Simulation summary

- orthorhombic La$_{2}$Si$_{3}$ (No. 63): r2SCAN unit cell volume (20 atoms) 465.2 Å³
- monoclinic InPdNb$_{2}$Hf$_{2}$ (No. 6): WC conventional cell volume 111.9 Å³, number of atoms in the cell 6
- rhombohedral SnSi$_{4}$O$_{25}$As$_{6}$ (No. 167): r2SCAN unit cell volume (hexagonal axes) 3028 Å³, number of formula units Z 6
- orthorhombic AlZn$_{2}$Cu$_{3}$ (No. 65): SG4 cell volume (12 atoms) 150.4 Å³
- B1 CsI: PBE volume of the conventional unit cell 484.8 Å³, number of formula units Z 4, volume per atom 60.60 Å³
- tetragonal Ga$_{2}$In$_{4}$AgLa (No. 123): PBEsol unit cell volume (8 atoms) 184.6 Å³
- trigonal Ga$_{2}$B$_{2}$As$_{3}$Sb (No. 156): rSCAN unit cell volume (Z = 1) 154.9 Å³
- hexagonal Bi$_{2}$Ge$_{3}$O$_{9}$ (No. 176): HSE06 unit cell volume 431.5 Å³, number of formula units Z 2, volume per atom 15.41 Å³
- Y2Co2Ga3 (C2/m): r2SCAN cell volume V 245.1 Å³, number of formula units Z 2
- Sr2Pd2Tl (Immm): r2SCAN volume of the unit cell 260.4 Å³, number of formula units Z 2
- tetragonal Zn$_{4}$Li$_{2}$O$_{5}$ (No. 82): r2SCAN unit cell volume (Z = 2) 238.3 Å³
- CaAl2Si2-type Cd$_{2}$BaAs$_{2}$: MACE-MPA-0 (machine-learned potential) volume of the conventional unit cell (Z = 1) 141.7 Å³, volume per atom 28.33 Å³